First-principles data

LAK run on spinel Ni₂GeO₄ (remark: other calculations of this phase find no net moment) finished: net magnetic moment = 3.94 μB per formula unit
r2SCAN meta-GGA run on CsAg₅S₃ (Pmma) finished: total spin moment = 0.00 μB per formula unit
r2SCAN+U+rVV10 run on LuCoO₃ (Pnma) (remark: the magnetic order is undecided) finished: magnetic moment = 0.00 μB/formula unit
r2SCAN+rVV10 run on Pb₄Pt₃Sn₅O₂₄ (P2) finished: net magnetic moment = 0.00 μB per formula unit
r2SCANh run on GeWO4 (Cmmm) finished: net magnetic moment = 0.00 μB per formula unit
r2SCAN meta-GGA run on Y6In2O (Fm-3m) finished: net magnetic moment = 3.53 μB/formula unit
revTPSS run on Ni2ZrAl (Fm-3m) finished: total spin moment per formula unit = 0.00 μB
r2SCAN meta-GGA run on KNaS₂ (P6₃/mmc) finished: magnetic moment = 0.00 μB per formula unit
r2SCAN meta-GGA run on SrNi₅ (P6/mmm) finished: net magnetic moment = 2.59 μB per formula unit
r2SCAN meta-GGA run on Ca₄Ga₃ (P4/nmm) finished: magnetic moment = 0.93 μB/formula unit
r2SCAN meta-GGA run on Cs2Zn3N2S (P1) finished: magnetic moment = 0.00 μB/formula unit
DFT (PBE) run on Hf₂TiV₃ (P6₃/mmc) finished: net moment = 0.00 μB/formula unit
r2SCAN meta-GGA run on Pt₈Si₃B (Cm) finished: net magnetic moment = 0.00 μB/formula unit
r2SCAN meta-GGA run on IrO2 (P42/mnm) finished: net magnetic moment = 0.00 μB/formula unit
r2SCAN meta-GGA run on Ti₅FeNi₄ (P4/mmm) finished: magnetic moment = 0.00 μB/formula unit
r2SCAN meta-GGA run on In5AlO4 (R-3m) finished: net magnetic moment = 0.00 μB per formula unit
DFT-LDA run on RbMnTe2 (I-4m2) finished: magnetic moment = 4.0 μB per formula unit
r2SCAN meta-GGA run on Y3GeSi5 (P-62m) finished: total spin moment = 0.00 μB per formula unit
r2SCAN meta-GGA run on Fe₂Co₅Ni (P4/mmm) (remark: another spin order may be lower) finished: total magnetic moment = 15.10 μB per formula unit
DFT (PBE) run on CeSi₂ (I4₁/amd) finished: magnetic moment per formula unit = 0.00 μB
r2SCAN meta-GGA run on KNaSi₂O₅ (P2₁/c) finished: total spin moment = 0.00 μB per formula unit
r2SCAN+U+rVV10 run on Mn₆Ge₁₁O₂₈ (P1̄) (remark: the magnetic order is undecided) finished: total spin moment per formula unit = 10.00 μB
r2SCAN+D4 run on WCl₄ (C2/m) finished: net magnetic moment = 0.00 μB per formula unit
r2SCAN meta-GGA run on NiTlSbO₄ (R3̄) finished: net moment = 0.00 μB/formula unit
HSEsol run on Ba₃Bi₂Si₃O₁₂ (P2₁/m) finished: total magnetic moment per formula unit = 0.00 μB
r2SCAN meta-GGA run on KTaSe₂ (P6₃/mmc) finished: magnetic moment = 0.00 μB/formula unit
r2SCAN meta-GGA run on NaSnF₅ (C2/c) finished: total magnetic moment = 0.00 μB/formula unit
HSE06 hybrid DFT run on Li₂NiPbO₄ (P2/m) (remark: another spin order may be lower) finished: magnetic moment per formula unit = 2.0 μB
revTPSS run on ScTi2Al5 (I4/mmm) finished: magnetic moment = 0.00 μB per formula unit
HSE06 hybrid DFT run on YZnPO (R3̄m) finished: magnetic moment = 0.00 μB/formula unit
PBE+U run on CaCrSi2O7 (Cmcm) (remark: another spin order may be lower) finished: magnetic moment = 2.00 μB/formula unit
DFT (PBEsol) run on RbFeZr₂O₆ (Amm2) (remark: not the ground state) finished: magnetic moment = 5.0 μB/formula unit